Computed values

F4Ta (I4/mmm) by HSE06+D3(BJ) -> unit cell volume (10 atoms) 133.7 Å³, volume per atom 13.37 Å³
IrSiO4 (P1) by r2SCAN meta-GGA -> cell volume V 914.9 Å³, number of atoms in the cell 78